* Ba2FeO6Ti (space group P3m1, trigonal): r²SCAN+U magnetisation 0.059 T, spin polarisation at Fermi level 100 %
* Gd2O5Si (space group C2/c, monoclinic), temp. 600 K: r²SCAN cubic forces at classical thermal displacements percent of harmonic 20, four phonon percent of heat carrying phonons scattering 20, tunnelling percent of conductivity 32